Calculated properties

ZrNi6Sn [P4/mmm] by r²SCAN -> volume 12.7 Å³/atom
HgIn2S4 (mercury indium sulfide) [Fd-3m], absolute temperature 300 K by r²SCAN -> 3rd-order/2nd-order force ratio in percent for thermal displacements with classical statistics 20, % of heat-carrying phonon scattering from 4ph processes 13, 100 × κC/(κP + κC) 17
CaFeB4 [Cmmm] by r²SCAN -> Ca-site Vzz 0.73 ×10²¹ V/m², EFG asymmetry parameter η at the Ca site 0.33, magnitude of CQ(Ca) 0.722 MHz, maximum calcium nuclear quadrupole resonance (NQR) frequency 0.153 MHz, Fe-site Vzz 4.46 ×10²¹ V/m², EFG asymmetry parameter η at the Fe site 0.95
L12 Pd3Sn, +3.6% (001) biaxial strain by PBEsol -> minimum optical phonon frequency ω_min at the Γ point (imaginary modes negative) 83.15 1/cm
TaCrAlC [P63mc] by r²SCAN -> max. atomic-sphere spin moment ms 1.80 μB, ΔE (lowest non-altermagnetic order minus lowest altermagnetic order) -14 meV per magnetic atom
SnP3 [R-3m] by HSE06 with spin–orbit coupling -> intrinsic thermopower at 300 K 2 uV/K, intrinsic thermopower at 600 K 5 uV/K, intrinsic thermopower at 900 K 7 uV/K
C4H13N3NiO6V2 [P-1] by r²SCAN+rVV10 -> K/G 1.89, vl 3.86 km/s, transverse sound velocity 2.15 km/s, average acoustic velocity 2.39 km/s, θD 338 K, minimum lattice thermal conductivity 1.0 W/(m·K)
Pnma YF3(111) on F-43m InSb(110) by r²SCAN+rVV10 with HSE06 band edges -> valence-band offset (YF3 minus InSb) -6.37 eV, conduction-band offset (YF3 minus InSb) 3.85 eV